{"formula": "CsCaBr2Cl", "sg": "Cmmm", "xc": "G0W0+BSE", "E_b (lowest direct exciton) [eV]": 0.852, "refractive index n at 589 nm with electron-hole interaction": 1.759}
{"formula": "Co2CuAl3", "sg": "Cmmm", "xc": "PET-OMat-S (machine-learned potential)", "lowest optical phonon frequency at Γ (imaginary shown as negative) [cm⁻¹]": 83.90}
{"formula": "CdPb2HgSTe3", "sg": "Pm", "xc": "DFT-r2SCAN", "remark": "doubtful: the cell and its end members may not have kept one structure", "mixing energy relative to Cd3HgSTe3 and Pb3HgSTe3 in the Pm structure [meV per atom]": 27.23}
{"formula": "RaMnN2", "sg": "Cmce", "xc": "DFT-r2SCAN", "nearest-neighbour bond length d(Mn–N) [angstrom]": 1.80, "nearest-neighbour bond length d(Ra–N) [angstrom]": 2.89}
{"formula": "Ni2Pt7", "sg": "P-31m", "xc": "DFT-r2SCAN", "B_0 [GPa]": 247}
{"formula": "Sc3InO6", "sg": "R-3", "xc": "DFT-PBEsol", "static relative permittivity": 15.0}
{"formula": "Ba3(BO3)P", "sg": "P6_3/mmc", "case": "hole carriers", "xc": "HSE06+SOC", "maximum PF/τ at 300 K [×10¹⁰ W/(m K² s)]": 26, "maximum PF/τ at 600 K [×10¹⁰ W/(m K² s)]": 41, "maximum PF/τ at 900 K [×10¹⁰ W/(m K² s)]": 46}
{"formula": "Bi2FePd3O8", "sg": "P-1", "xc": "r²SCAN+U", "Fe local moment [μ_B]": 3.93}